DFT (PBE) predicts that rhombohedral GdNiCu$_{2}$ (R$\bar{3}$m) has a shear modulus of 40.4 GPa and a Young's modulus E of 107 GPa.
rigid-ion Morse (force field) gives Ruddlesden-Popper strontium orthotitanate (-1% (001) biaxial strain) a strain energy E$_{s}$ of 1.713 meV atom⁻¹ and a mean in-plane normal stress in the tension-positive convention of -2.024 GPa.